We ran PBEsol+DMFT on V2MoAl [P42/mmc, #131] and found that its γ is 19.376 mJ/(mol K²).

We ran r²SCAN+rVV10 on a-Ti0.74Nb0.2Bi0.06O2.07 (remark: a learned potential made the glass) and found that its vibrational entropy at 300 K is 2.16 k_B per atom and its ZPVE is 72.9 meV atom⁻¹.

We ran DFT-r2SCAN on BaPtGe3 [I4mm, #107] and found that its isochoric heat capacity CV at T = 50 K is 50.5 J/(mol K), its isochoric heat capacity CV at T = 100 K is 94.0 J/(mol K), its isochoric heat capacity CV at T = 200 K is 115.5 J/(mol K), its isochoric heat capacity CV at T = 298 K is 120.5 J/(mol K), its isochoric heat capacity CV at T = 600 K is 123.5 J/(mol K) and its isochoric heat capacity CV at T = 1000 K is 124.5 J/(mol K).

When Cs2Cu2PuO6 [R-3m] is calculated with DFT-r2SCAN, the energy above the convex hull is 117 meV atom⁻¹, the energy of cohesion is 4.40 eV/atom, the DOS at the Fermi level is 0.28 per eV per atom, the unrenormalized Sommerfeld coefficient γ0 is 7.3 mJ/(mol K²), the density is 6.20 g/cm³ and the energy of formation including the spin-orbit interaction is -1.777 eV/atom.

When RbLiCl2 [Cmcm, #63] is calculated with r²SCAN+rVV10, the isochoric heat capacity CV at T = 50 K is 38.8 J/(mol K), the isochoric heat capacity CV at T = 100 K is 65.2 J/(mol K), the isochoric heat capacity CV at T = 200 K is 85.6 J/(mol K), the isochoric heat capacity CV at T = 298 K is 92.4 J/(mol K), the isochoric heat capacity CV at T = 600 K is 98.0 J/(mol K) and the isochoric heat capacity CV at T = 1000 K is 99.2 J/(mol K).

When CaNi2SiP [P4/nmm] is calculated with DFT-r2SCAN, the energy above the convex hull is 13 meV atom⁻¹, the energy of cohesion is 4.71 eV/atom, the DOS at the Fermi level is 0.53 per eV per atom, the unrenormalized Sommerfeld coefficient γ0 is 6.20 mJ/(mol K²) and the density is 5.01 g/cm³.

When amorphous Co39B23Fe21Zr17 is calculated with DFT-r2SCAN (remark: a learned potential made the glass), the vibrational entropy at 300 K is 3.12 k_B per atom and the ZPVE is 48.4 meV atom⁻¹.

We ran DFT-r2SCAN on KLiFe2P2 [P4mm, #99] and found that its energy of cohesion is 3.59 eV/atom, its DOS at the Fermi level is 0.10 per eV per atom, its unrenormalized Sommerfeld coefficient γ0 is 1.38 mJ/(mol K²) and its density is 3.20 g/cm³.

We ran DFT-r2SCAN on Mo5B2P [I4/mcm, #140] and found that its isochoric heat capacity CV at T = 50 K is 28.0 J/(mol K), its isochoric heat capacity CV at T = 100 K is 83.2 J/(mol K), its isochoric heat capacity CV at T = 200 K is 140.8 J/(mol K), its isochoric heat capacity CV at T = 298 K is 166.4 J/(mol K), its isochoric heat capacity CV at T = 600 K is 189.6 J/(mol K) and its isochoric heat capacity CV at T = 1000 K is 196.0 J/(mol K).

When Li2SrSiO4 [P3121] is calculated with DFT-r2SCAN, the phonon entropy at 50 K is 5.6 J/(mol K), the phonon entropy at 100 K is 25.6 J/(mol K), the phonon entropy at 200 K is 77.6 J/(mol K), the phonon entropy at 298 K is 127.2 J/(mol K), the phonon entropy at 600 K is 240.0 J/(mol K) and the phonon entropy at 1000 K is 334.4 J/(mol K).

We ran PBEsol+DMFT on Hf3VC3N [R3m, #160] and found that its γ is 3.760 mJ/(mol K²).

We ran DFT-r2SCAN on Co2AlSi2 [P-3m1, #164] and found that its phonon entropy at 50 K is 2.5 J/(mol K), its phonon entropy at 100 K is 18.5 J/(mol K), its phonon entropy at 200 K is 64.0 J/(mol K), its phonon entropy at 298 K is 103.0 J/(mol K), its phonon entropy at 600 K is 183.0 J/(mol K) and its phonon entropy at 1000 K is 245.0 J/(mol K).

When BiBr3 [C2/m] is calculated with r²SCAN+rVV10, the isochoric heat capacity CV at T = 50 K is 60.0 J/(mol K), the isochoric heat capacity CV at T = 100 K is 84.8 J/(mol K), the isochoric heat capacity CV at T = 200 K is 95.6 J/(mol K), the isochoric heat capacity CV at T = 298 K is 97.6 J/(mol K), the isochoric heat capacity CV at T = 600 K is 99.2 J/(mol K) and the isochoric heat capacity CV at T = 1000 K is 99.6 J/(mol K). As measured, BiBr3 (P21/c) has a heat capacity of 109 J/(mol K) (298 K).

We ran DFT-r2SCAN on TiCuZnIn [Pmmm, #47] and found that its energy above the convex hull is 90 meV atom⁻¹, its energy of cohesion is 3.24 eV/atom, its DOS at the Fermi level is 0.39 per eV per atom, its unrenormalized Sommerfeld coefficient γ0 is 3.72 mJ/(mol K²) and its density is 7.57 g/cm³.

When a-Al0.5Ba0.24Hf0.18La0.08OxNy (N/(N+O) = 0.22) is calculated with r²SCAN+rVV10 (remark: a learned potential made the glass), the vibrational entropy at 300 K is 2.44 k_B per atom and the ZPVE is 72.5 meV atom⁻¹.

We ran DFT-r2SCAN on Ba8Sb [I4/mmm, #139] and found that its energy above the convex hull is 93 meV atom⁻¹, its energy of cohesion is 2.37 eV/atom, its DOS at the Fermi level is 0.74 per eV per atom, its unrenormalized Sommerfeld coefficient γ0 is 15.75 mJ/(mol K²), its density is 3.95 g/cm³ and its energy of formation including the spin-orbit interaction is -0.279 eV/atom.